We ran DFT (PBEsol) on Ta₂NbWRu₂ (space group Cmmm) (uniaxial strain ∥ [001]: -3%) and found that its lowest zone-center optical phonon frequency (negative if imaginary) is 101.2 cm^-1. When SnSiO4 (space group Cmmm) is calculated with r2SCAN meta-GGA, the lowest zone-center optical phonon frequency (negative if imaginary) is 150.2 cm^-1, the mean κ_lat (T = 300 K) is 29.28 W/m-K and the mean phonon thermal conductivity κ_ph at room temperature, excluding phonon-isotope scattering is 30.43 W/m-K. We ran HISS on Fr₃CsPt₂H₄ (space group Amm2) ((100) biaxial strain, ε = -1.5%) and found that its lowest zone-center optical phonon frequency (negative if imaginary) is 21.47 cm^-1. We ran SevenNet-l3i5 (machine-learned potential) on ThOsH6 (space group R-3m) (at 6 GPa) and found that its lowest zone-center optical phonon frequency (negative if imaginary) is -305.1 cm^-1. We ran PET-OMat-S (machine-learned potential) on Ti₄N (space group Cmmm) and found that its lowest zone-center optical phonon frequency (negative if imaginary) is 50.52 cm^-1. We ran HSE06 hybrid DFT on KBiF₆ (space group P312) and found that its lowest zone-center optical phonon frequency (negative if imaginary) is 40.32 cm^-1. When Pb₄HgSTe₄ (space group R3̄m) is calculated with PET-OMat-S (machine-learned potential), the lowest zone-center optical phonon frequency (negative if imaginary) is 20.84 cm^-1. When chalcopyrite AgGaS₂ is calculated with DFT (PBEsol), the lowest zone-center optical phonon frequency (negative if imaginary) is 34.93 cm^-1. When rhombohedral graphite (C) (uniaxial strain ∥ [112̄0]: +2%) is calculated with GFN1-xTB (tight binding), the lowest zone-center optical phonon frequency (negative if imaginary) is 771.5 cm^-1. When KNa₂PO₃S (space group Cm) (-1.5% equibiaxial strain in (001), other strain components zero) is calculated with DFT (PBEsol), the lowest zone-center optical phonon frequency (negative if imaginary) is 88.92 cm^-1, the average ε_∞ is 2.839 and the polarization-averaged long-wavelength refractive index is 1.685. We ran MACE-MPA-0 (machine-learned potential) on Sr₂AgGa (space group P4/mmm) and found that its lowest zone-center optical phonon frequency (negative if imaginary) is 49.13 cm^-1. When ZnLi₃ (space group Pm3̄m) (at the lattice parameters of ZnAg₃) is calculated with HSEsol, the lowest zone-center optical phonon frequency (negative if imaginary) is 188.3 cm^-1. When NaSbSe2 (space group R-3m) is calculated with Hartree-Fock, the lowest zone-center optical phonon frequency (negative if imaginary) is -150.3 cm^-1. When LiThNSe (space group R3̄m) ([112̄0], [11̄00] shear strain component = +6.75%) is calculated with r2SCAN meta-GGA, the lowest zone-center optical phonon frequency (negative if imaginary) is 82.49 cm^-1. We ran DFT-LDA on AgSnSb2 (space group Cmmm) and found that its lowest zone-center optical phonon frequency (negative if imaginary) is 54.88 cm^-1. We ran r2SCAN meta-GGA on Sr2Au2NiO2Se2 (space group I4/mmm) (remark: doubtful) and found that its lowest zone-center optical phonon frequency (negative if imaginary) is -63.74 cm^-1.